DFT results

GGA-PBE predicts that CdAl$_2$S$_4$ (cadmium thioaluminate) (R3m) has an energy of formation of -0.88 eV per atom.